## CuS2 in C2/m, (100) surface
r²SCAN+rVV10 results
WF: 5.31 eV

## Mg2Au3Zn in P4/mmm, (001) surface, ending in Au over Mg, Au and Mg
r2SCAN results
WF: 4.68 eV

## EuB6 in Pm-3m, No. 221, (100) face, a half-occupied layer of Eu termination above B
r2SCAN results
WF: 2.74 eV
experimental value: EuB6 (Pm-3m): work function 4.89 eV (298 K)

## CeYb3S6 in P21/m, No. 11, (001) face, Yb termination above S
r²SCAN+rVV10 results
WF: 6.34 eV

## HfTiTe in P4/nmm, No. 129, (001) face
r²SCAN+D4 results
WF: 3.89 eV

## Mg2Ir5ZnB2 in P4/mbm, No. 127, (110) face
r2SCAN results
WF: 4.40 eV

## Ni5Pt in C2/m, No. 12, (110) face, a half-occupied layer of Ni termination above Ni, Ni and Pt
r2SCAN results
WF: 4.47 eV

## Sc3Ti5N8 in R-3m, No. 166, (01-12) face, ScTi3N4 termination above Sc2Ti2N4
r2SCAN results
WF: 2.56 eV

## MgHf2In3 in Cmmm, No. 65, (001) face, a half-occupied layer of MgIn2 termination above Hf2In
r2SCAN results
WF: 4.04 eV

## Rh5Ge3, (100) surface slab, approximately 14 Å thick, with Pd on the outermost Rh sites
optPBE-vdW results
WF: 4.64 eV

## ZrNbCu in P4/nmm, No. 129, (001) face
r2SCAN results
WF: 4.51 eV

## La3Ta2N6 in I4/mmm, No. 139, (103) face
r2SCAN results
WF: 2.86 eV

## Zr2NbAl in Cmcm, No. 63, (111) face
r2SCAN results
WF: 3.55 eV

## CsSbCl3 in Pm-3m, No. 221, (100) face
r²SCAN+rVV10 results
WF: 4.29 eV

## SrRhGeN in P4/nmm, No. 129, (001) face, SrN termination above Ge
r2SCAN results
WF: 2.21 eV

## Sc2SbSe in Pnma, (100) surface, 16.9 Å film
HSE06 results
WF: 4.22 eV